At the PBE+D2 level, SbTe (P-3m1) shows a cell volume V (Z = 6) of 378.9 Å³ and a volume per atom of 31.58 Å³.